Calculated properties

Calculations on rubidium sodium indium chloride (RbNaInCl3) (space group P21/m) with r2SCAN+rVV10 yield an effective hole mass parallel to b of 7.2 m₀ and an effective mass of holes in a direction inclined at 10° to [101] of 23 m₀.
Calculations on C34H20N2O8 (space group P-1) with r2SCAN+rVV10 yield a m_h at 2° to [100] of 1.6 m₀, a hole effective mass at 12° from the normal to the ac plane of 13 m₀ and an effective mass of holes at 4° to the ab-plane normal of 50 m₀.
Calculations on La7C3I10 (space group P-1) with r2SCAN+rVV10 yield a ΔH_f of -1.46 eV/atom.
With r2SCAN+SOC, we obtain for the (001) face of Mg2IrZn2 intermetallic (space group C2/c) (d_slab = 13.2 Å) a WF of 3.73 eV.
With r2SCAN, we obtain for Na5Gd4Si4O16F (space group I-4) a F_vib including zero-point energy at 50 K of 70 meV/atom, a F_vib including zero-point energy at 100 K of 69 meV/atom, a F_vib including zero-point energy at 200 K of 58 meV/atom, a F_vib including zero-point energy at 298 K of 41 meV/atom, a F_vib including zero-point energy at 600 K of -49 meV/atom and a F_vib including zero-point energy at 1000 K of -223 meV/atom.
With r2SCAN, we obtain for MgZn5STe5 (space group Pm) a ΔH_f of -0.69 eV/atom.
Calculations on zirconium tantalum zinc carbide (Zr3Ta2Zn3C) (space group P63/mcm) with PBEsol yield a net magnetization of 0.00 μB per atom.
Calculations on the (100) surface of Ag4SiO4 (space group P42/n) (ending in Ag (out of AgO) over O (out of AgO), Ag, O, Si, O, Ag, AgO, AgO and Ag, from the bulk band edges) with r2SCAN yield a surface IP of 5.31 eV.
Calculations on strontium rhodium copper antimonide (Sr2RhCu3Sb4) (space group P-4m2) with r2SCAN yield a Drude plasma energy ħΩ_p of 3.70 eV, a √⟨v_F²⟩ of 5.70 ×10⁵ m/s, a figure of merit ρ_0λ of 22.7 ×10⁻¹⁶ Ω m², a smallest intraband plasma frequency of 2.20 eV, an ω_p,max of 4.26 eV and a resistivity scaling figure of merit ρλ for the best axis of 17.7 ×10⁻¹⁶ Ω m².
With r2SCAN, we obtain for Hf2WIn intermetallic (space group P4/mmm) an ε_2 at 3 eV excluding the intraband (Drude) term of 22 and an ε_2 at 5 eV excluding the intraband (Drude) term of 14.
Calculations on VIrGa intermetallic (space group P-62m) with r2SCAN (remark: With all its spins parallel, the crystal lies 22 meV per spin above this order in r2SCAN, which is far less than in the model. So its spins don't follow the model, and none of these values can be relied on) yield an average vanadium spin moment with its induced spin polarisation included of 0.64 Bohr magnetons.
With r2SCAN with spin–orbit coupling, we obtain for holes in LuCuSn (space group P63mc) (remark: The undoped crystal's own electrons and holes change the coefficient by 10 μV/K or more up to 10²¹ per cm³ at 300 K, up to 10²¹ at 600 K and up to 10²¹ at 900 K, and the second set's often at heavier doping and lower temperature too. Those values, of which some even have their sign reversed, hang on the overlap, and on giving electrons and holes the same relaxation time. r2SCAN can close a real gap. HSE06 gives these bands no gap) an absolute Seebeck coefficient S(T = 900 K) at doping level N = 1e+18 cm⁻³ of -29 uV/K, an absolute Seebeck coefficient S(T = 900 K) at doping level N = 1e+19 cm⁻³ of -29 uV/K, an absolute Seebeck coefficient S(T = 900 K) at doping level N = 1e+20 cm⁻³ of -28 uV/K and an absolute Seebeck coefficient S(T = 900 K) at doping level N = 1e+21 cm⁻³ of -8 uV/K.
Calculations on LaSn2Bi3 intermetallic (space group Pmc21) with r2SCAN+rVV10 yield a d_NN(Sn–Bi) of 2.95 Å and a d_NN(La–Bi) of 3.35 Å.
With HSE06, we obtain for substitutional C on the Ta site in O71.43Ta28.57 glass (mean across sites) (remark: this method failed its lab check; a learned potential made the glass; only 1 of 6 sites gave a value) a U_eff (q = -2) of -1.26 eV.
With r2SCAN+rVV10, we obtain for Ag2CdP2S6 (space group C2/c) a B/G ratio of 2.56, a longitudinal sound velocity v_L of 3.87 km s⁻¹, a transverse elastic wave velocity v_t of 1.96 km s⁻¹, an average acoustic velocity of 2.20 km s⁻¹, a Debye temperature of 236 K and a minimal lattice thermal conductivity (k_min) of 0.56 W/m·K.
Calculations on nickel sulfide (Ni3S) (space group Cmcm) with MACE-MPA-0 (machine-learned potential) (remark: doubtful: it relaxed to a cell whose proportions differ from the given one's by over 8%; without LO-TO splitting) yield a highest phonon wavenumber at q = 0 (without LO–TO splitting) of 392 cm^-1.
Calculations on diphosphorus trisulfide (space group Pmn21) with r2SCAN+rVV10 shifted to the HSE06 gap yield a long-wavelength index of refraction of 2.39, a high-frequency dielectric constant ε_∞ of 5.71, an index of refraction n for 589 nm light of 2.53, an optical anisotropy Δn in the long-wavelength limit of 0.339, a Δn(589 nm) of 0.401 and a ν_d of 13.
Calculations on francium lutetium indium iodide (Fr2LuInI6) (space group Fm-3m) with LDA+SOC yield an average volume per atom of 44.6 Å^3/atom.
Calculations on the neutral Pr vacancy in PrCd2 intermetallic (space group P6/mmm) (Pr-rich chemical potentials) with r2SCAN yield an energy of formation of 2.16 eV.
Calculations on ScFeC2 (space group Amm2) (+1.6% biaxial strain in the (001) plane, other dimensions held) with PBEsol yield an element-resolved orbital moment for the most magnetic element of 0.028 Bohr magnetons, an E_strain of 6.458 meV/atom and an average of the two in-plane principal stresses (tension taken as positive) of 6.239 GPa.
Calculations on the (100) surface of Y5Sn3 (space group I4/mcm) (11.9 Å film) with optPBE-vdW yield a DOS within ~0.2 eV of E_F of 1.111 states/eV per atom.
Calculations on Ti2ZnAl3 (space group P2/m) with r2SCAN yield a theoretical bandgap of 0.00 eV.
With r2SCAN with spin–orbit coupling, we obtain for cesium calcium tin bromide (Cs3CaSn2Br9) (space group P-3m1) a hole-band spin splitting of 0.00 meV, a linear-in-k valence-band spin-splitting parameter of 0.00 eV Å, a magnitude of the conduction-band spin splitting of 0.00 meV and a spin-splitting strength α in the conduction band of 0.00 eV Å.
Calculations on Al(001)/GaAs(001) interface with As termination and S on the As site (1.56×10¹⁴/cm²) with HSE06 (remark: an idealized interface; the same calculation in r2SCAN failed its lab check on Si and Ge) yield an energy for As-site substitution in the GaAs interior with respect to the main interfacial site of 1.01 eV, a site energy for As-site substitution in the third atomic plane of GaAs (referenced to the main interfacial site) of 0.36 eV and a relative energy when substituting for As in the first GaAs atomic layer (main interface site = 0) of 0.00 eV.